Computed values

Q: What does r2SCAN+SOC give for holes in TlInS2-III (remark: The undoped crystal's own electrons and holes change the coefficient by 10 μV/K or more up to 10¹⁸ per cm³ at 600 K and up to 10¹⁹ at 900 K, and the second set's often at heavier doping and lower temperature too. Those values hang on the gap, and on giving electrons and holes the same relaxation time. r2SCAN usually makes a gap too narrow. HSE06 gives these bands a gap of 0.82 eV)?
A: The Seebeck coefficient at 900 K (doping 1e+19 per cm³) is 316 μV/K and the Seebeck coefficient at 900 K (doping 1e+20 per cm³) is 213 μV/K.

Task: estimate the r2SCAN+rVV10 result for Bi(0001)/ZnO(11−20) (wurtzite type) (remark: this method failed a lab check: a work of adhesion's change between two substrates).
Answer: work of separation 0.570 J/m² and work of adhesion (at most twice the metal's surface energy) 0.570 J/m²